1. Cu2 Fe1 Ge1 S4 (No. 31): r²SCAN shifted to the HSE06 gap calculated onset energy in excess of the band gap Eg 0.00 eV, E_onset (direct absorption, α = 10/μm) 2.20 eV, α_dir(589 nm) 4.4 per μm, theoretical maximum power conversion efficiency of a 0.5 μm thick solar cell from direct absorption 21.1 %
2. Ba2 Ge3 In5 (No. 115): r²SCAN real part ε1 of the complex permittivity for 633 nm light -2.2, imaginary part of the dielectric function at 633 nm 23